Calculated properties

In experiments on ZnSiO3 (amorphous) at ambient pressure, the refractive index is 1.65 (at 589 nm).
Task: estimate the DFT (PBEsol) result for ZnSiO3 ilmenite (pressure: 2.5 GPa).
Answer: lowest optical phonon at the zone centre (negative if imaginary) 146.4 cm⁻¹, mean electronic relative permittivity 3.832, long-wavelength refractive index (mean over directions) 1.958 and birefringence (extraordinary less ordinary index) 0.026

Task: estimate the PET-OMat-S (machine-learned potential) result for Cu3Au-type Pt3In (+2.4% [001] uniaxial strain).
Answer: lowest optical phonon at the zone centre (negative if imaginary) 88.73 cm⁻¹